PET-OMAD-S+D3(BJ) (machine-learned potential) gives monoclinic InAl₃Te₂S₂ in No. 8 a unit-cell volume (16 atoms) of 397.2 Å³.